First-principles data

Formula  Functional  Interface energy [J/m²]
AlN(000-1)/VSn2 interface  r2SCAN  1.86